With r2SCAN+rVV10, we obtain for Mg3Bi2 (space group No. 167) a cell volume (hexagonal axes) of 855.3 Å³ and a number of formula units Z of 6.
Calculations on BaIn2Te2S2 (space group No. 5) with r2SCAN+rVV10 yield a cell volume (14 atoms) of 467.7 Å³.
With GGA-PBEsol, we obtain for zincblende ZnS (space group No. 216) a cell volume (Z = 4) of 153.5 Å³.
With MS1, we obtain for MgPdTe (space group No. 216) a cell volume (12 atoms) of 252.9 Å³.